With DFT-r2SCAN, we obtain for Sr3NbN3 (Cmcm, #63) a cell volume V (28 atoms) of 562.8 Å³.
With r2SCAN+U+rVV10, we obtain for Pb2Cu(OH)4Cl2 (P4mm, #99) a cell volume V of 185.9 Å³ and a number of formula units Z of 1.